Q: What does AMSET without the carriers' screening of phonons (r²SCAN's bands fitted to HSE06's, with spin-orbit coupling) give for Bi3InS6 (space group R3m, no. 160)?
A: The electron mobility at room temperature (AMSET) is 74 cm²/Vs, the (S²σ)_max (n-type, T = 300 K, AMSET) is 2.7 μW/(cm K²), the AMSET thermopower at n = 10¹⁹ cm⁻³ and T = 300 K is -168 μV K⁻¹, the peak n-type ZT at room temperature with an assumed lattice thermal conductivity is 0.08, the AMSET electron mobility along the second-best axis at room temperature is 106 cm²/Vs and the 1/τ_POP (electrons, pure crystal, 300 K) is 64.5 per ps.

Task: estimate the AMSET without the carriers' screening of phonons (r²SCAN's bands fitted to HSE06's, with spin-orbit coupling) result for In2Te3S2 (space group C2/m, no. 12) (temperature: 300, bands: hse06, carriers: electrons, doping: 19).
Answer: electron mobility at room temperature (AMSET) 192 cm²/Vs, AMSET electron mobility along the second-best axis at room temperature 166 cm²/Vs, Fröhlich scattering fraction for electrons in the impurity-free crystal at room temperature 98 %, 1/τ_POP (electrons, pure crystal, 300 K) 43.6 per ps, electron mobility at n = 10¹⁹ cm⁻³ and 300 K (AMSET) 132 cm²/Vs and σ (AMSET, n_e = 10¹⁹ cm⁻³, T = 300 K) 212 S/cm